Simulation summary

r2SCAN+rVV10 predicts that CsHfReN$_4$ (space group R-3m, No. 166) has a cell volume V (hexagonal axes) of 933.7 Å³ and a number of formula units Z of 6. SevenNet-0 (machine-learned potential) gives FeMnPtAu$_5$ (space group Pmm2, No. 25) (remark: doubtful: it relaxed to a cell whose proportions differ from the given one's by over 8%) a cell volume V (Z = 1) of 132.8 Å³.